crystal  symmetry  functional  result
GdNp2O2Se3  I4/mmm  r²SCAN  volume of the conventional unit cell 346.9 Å³; number of atoms in the cell 16
Au2 Sn1 Te4 Zn1  I-42m  r²SCAN  volume of the conventional unit cell 505.3 Å³; number of atoms in the cell 16; volume per atom 31.58 Å³
Ag1 Au1 Te1  Cmcm  PBEsol  volume of the conventional unit cell (12 atoms) 294.6 Å³
Cu4Ge2Se3S3  Pm  r²SCAN  volume of the conventional unit cell 256.4 Å³; number of atoms in the cell 12; volume per atom 21.37 Å³
Be1 Cu3 O4  P-43m  HSE06  volume of the conventional unit cell 79.06 Å³; number of atoms in the cell 8
Bi5 Ga1 In4  R3m  PBE+D3(BJ)  volume of the conventional unit cell (hexagonal axes, 30 atoms) 1131 Å³; volume per atom 37.70 Å³
Mg7 Si6 Y4  C2/m  r²SCAN  volume of the conventional unit cell (34 atoms) 723.9 Å³
As3 P1  R-3m  r²SCAN  volume of the conventional unit cell (hexagonal axes) 661.7 Å³; number of atoms in the cell 24
Al1 B2 Hf4 Te1  P-6m2  MACE-MPA-0 (machine-learned potential)  volume of the conventional unit cell 146.0 Å³; number of formula units Z 1; volume per atom 18.25 Å³
Os3 P2 Th1  P6/mmm  r²SCAN  volume of the conventional unit cell (Z = 1) 97.08 Å³
Mg1 Pd1 Pt1 Zr1  F-43m  PET-OMAD-S (machine-learned potential)  volume of the conventional unit cell 270.3 Å³; number of atoms in the cell 16
Pt5 V1  P4/mmm  MACE-MPA-0 (machine-learned potential)  volume of the conventional unit cell (6 atoms) 91.68 Å³
plutonium dodecaboride (PuB12)  Fm-3m  r²SCAN  volume of the conventional unit cell (52 atoms) 417.0 Å³; volume per atom 8.020 Å³
Fe3 Ir1  P63/mmc  MACE-MPA-0 (machine-learned potential)  volume of the conventional unit cell 99.55 Å³; number of formula units Z 2
Al3 As3 Bi1 In1  P3m1  r²SCAN  volume of the conventional unit cell (8 atoms) 211.2 Å³; volume per atom 26.40 Å³
Ga1 P1 Sr1  P4/nmm  PBEsol  volume of the conventional unit cell 156.0 Å³; number of formula units Z 2; volume per atom 26.00 Å³